Computed values

* NiMnFeTe3 (space group P21/m): r²SCAN+rVV10 Fermi-level density of states g(EF) in the presence of SOC 0.45 per eV per atom
* Mg8CuAu2 (space group C2/m): r2SCAN Fermi-level density of states g(EF) in the presence of SOC 0.29 per eV per atom
* Rh6IrCu (space group P4/mmm): r2SCAN Fermi-level density of states g(EF) in the presence of SOC 1.29 per eV per atom, cohesive energy with SOC 5.21 eV/atom
* Ti2MnCoPt2Ga2 (space group P-4m2): r2SCAN Fermi-level density of states g(EF) in the presence of SOC 0.67 per eV per atom
* Y4Rh3Au (space group P4/mmm): r2SCAN Fermi-level density of states g(EF) in the presence of SOC 0.50 per eV per atom
* TiTaNb (space group Fmm2): r2SCAN Fermi-level density of states g(EF) in the presence of SOC 1.40 per eV per atom, cohesive energy with SOC 6.13 eV/atom
* KCuZrTeSe2 (space group Cmcm): r²SCAN+rVV10 Fermi-level density of states g(EF) in the presence of SOC 0.04 per eV per atom
* MgAu8Zn2 (space group C2/m): r2SCAN Fermi-level density of states g(EF) in the presence of SOC 0.23 per eV per atom
* Ir2NiGe (space group Fmmm): r2SCAN Fermi-level density of states g(EF) in the presence of SOC 0.51 per eV per atom
* La2IrSn (space group P21/m): r2SCAN Fermi-level density of states g(EF) in the presence of SOC 0.75 per eV per atom
* Na4Np3TaN8 (space group R-3m): r2SCAN Fermi-level density of states g(EF) in the presence of SOC 0.14 per eV per atom
* Pt5CdGe (space group P4/mmm): r2SCAN Fermi-level density of states g(EF) in the presence of SOC 0.65 per eV per atom